Calculated properties

According to PET-OMat-S+D3(BJ) (machine-learned potential), InGa<sub>3</sub>Se<sub>3</sub>S (P3m1, No. 156) has a unit cell volume of 198.5 Å³ and a number of formula units Z of 1. According to optPBE-vdW, Ti<sub>3</sub>TaSn<sub>2</sub> (P-3m1, No. 164) has a unit cell volume of 110.9 Å³ and a number of atoms in the cell of 6. According to r2SCAN meta-GGA, Tl<sub>3</sub>InP<sub>2</sub>Bi<sub>2</sub> (C2, No. 5) has a unit cell volume of 530.4 Å³, a number of formula units Z of 2 and a volume per atom of 33.15 Å³. At the SCAN level, RbCaAs (P4/nmm, No. 129) shows a unit cell volume of 209.4 Å³ and a number of atoms in the cell of 6. According to r2SCAN meta-GGA, Zr<sub>2</sub>MoB<sub>6</sub> (P6/mmm, No. 191) has a unit cell volume (Z = 1) of 87.73 Å³ and a volume per atom of 9.748 Å³. At the HSE06 hybrid DFT level, Cu<sub>2</sub>SbTe (Amm2, No. 38) shows a unit cell volume of 173.6 Å³ and a number of atoms in the cell of 8. According to r²SCAN+rVV10, NaIrSe<sub>2</sub> (P-3m1, No. 164) has a unit cell volume (Z = 1) of 80.84 Å³ and a volume per atom of 20.21 Å³. At the rev-vdW-DF2 level, Zr<sub>3</sub>Pt<sub>2</sub>Se<sub>10</sub> (C2/m, No. 12) shows a unit cell volume (30 atoms) of 722.6 Å³ and a volume per atom of 24.09 Å³.